DFT results

SrNiGe (strontium nickel germanide) (Pnma) | DFT-r2SCAN | partial DOS of Sr 4d states at EF per eV and Sr atom 0.32 | partial DOS of Ni 3d states at EF per eV and Ni atom 0.62 | partial DOS of Ge 4s states at EF per eV and Ge atom 0.027 | partial DOS of Ge 4p states at EF per eV and Ge atom 0.54
Be2Zn2TeSe3 (Pm), -2% biaxial strain in the (100) plane | PET-MAD-S 1.6 (machine-learned potential) | energy difference ΔE with respect to the unstrained lattice 7.704 meV atom⁻¹ | average in-plane normal stress (+ tensile, − compressive) -3.002 GPa
Na6SeO6 (R-3) | r²SCAN shifted to the HSE06 gap | static refractive index n(0) 1.69 | ε_inf 2.86 | n at 589 nm 1.73 | birefringence Δn at long wavelengths 0.055 | refractive-index anisotropy at 589 nm 0.063 | Abbe number Vd 22
a-Ga–Si–As–Se (8 at.% Ga, 5 at.% Si, 29 at.% As and 58 at.% Se) | r²SCAN+D3 (remark: a learned potential made the glass) | per-atom formation energy -0.188 eV atom⁻¹
Fm-3m GeTe(110) on R-3c AlF3(10-14) | r²SCAN+rVV10 with HSE06 band edges | valence band offset ΔEv (positive if lower in the substrate) 7.81 eV | conduction band offset ΔEc (positive if lower in the substrate) -2.65 eV
AlGaN2(010) [wurtzite (10-10)] contacted by cubic TaN(100) | r²SCAN+rVV10 with HSE06 band edges (remark: this method failed a lab check: a barrier's change between two metals on one substrate) | electron Schottky barrier 1.79 eV | hole Schottky barrier 2.60 eV
HgCd3S4 (mercury cadmium sulfide) (Pmn21) | r²SCAN and r²SCAN+rVV10 | ε_inf 6.06 | ε0 − ε∞ 4.59 | refraction index 2.46 | optical birefringence 0.015 | R (below Eg) 0.178 | electronic contribution to the polarizability 30.2 Å³ per formula unit
AuCuTeSe3 (P21/m) | r²SCAN + spin-orbit coupling (remark: The undoped crystal's own electrons and holes change the coefficient by 10 μV/K or more up to 10¹⁹ per cm³ at 300 K, up to 10²⁰ at 600 K and up to 10²⁰ at 900 K, and the second set's often at heavier doping and lower temperature too. Those values, of which some even have their sign reversed, hang on the gap, and on giving electrons and holes the same relaxation time. r2SCAN usually makes a gap too narrow. HSE06 gives these bands a gap of 0.37 eV) | Seebeck coefficient S (undoped, DOS scattering, 300 K) -16 μV/K | Seebeck coefficient S (undoped, DOS scattering, 600 K) -45 μV/K | Seebeck coefficient S (undoped, DOS scattering, 900 K) -58 μV/K